Computed values

r2SCAN+D4 predicts that NbSBr in R3m has an average in-plane electron effective mass of 1.14 m0.